{"compound": "MnAlO4", "space_group": "#109", "method": "r2SCAN+U", "saturation magnetic polarisation Js [T]": 0.43, "electron spin polarisation at εF [%]": 99}
{"compound": "BaTb2S4", "space_group": "#62", "system": "K at the Ba position, at the allowed chemical potentials that minimize its formation energy", "method": "r2SCAN+rVV10 with HSE06 band edges", "remark": "further charges may be stable", "formation energy in the +1 charge state with the Fermi level at the valence band maximum [eV]": 0.95, "formation energy in the -1 charge state with the Fermi level at the valence band maximum [eV]": 1.37}
{"compound": "8H-zinc sulphide", "space_group": "#186", "system": "F at the S position, 2b site (1/3, 2/3, 0.84), under the growth conditions most favorable for the defect", "method": "r2SCAN with HSE06 band edges", "remark": "further charges may be stable", "formation energy in the +1 charge state with the Fermi level at the valence band maximum [eV]": -0.69, "formation energy in the -1 charge state with the Fermi level at the valence band maximum [eV]": 4.40}
{"compound": "CaCuGe2", "space_group": "Cmcm", "method": "DFT-r2SCAN", "Ca-3d N(EF) per eV per Ca atom": 0.23, "Cu-3d N(EF) per eV per Cu atom": 0.11, "Ge-4s N(EF) per eV per Ge atom": 0.042, "Ge-4p N(EF) per eV per Ge atom": 0.29}